Simulation summary

| Formula | Symmetry | Method | Result | expt. |
|---|---|---|---|---|
| KBaB5O9 | P21/c | r2SCANh | computed Eg (direct) 6.51 eV | - |
| scheelite-type sodium lanthanum double tungstate | I-4 | hybrid DFT (HSE06) | computed Eg (direct) 5.77 eV; computed fundamental gap including spin–orbit effects 5.66 eV; computed spin-orbit-corrected direct band-gap energy 5.75 eV | NaLaW2O8 (I41/a): optical gap = 4.07 eV (powder, UV absorption spectroscopy) |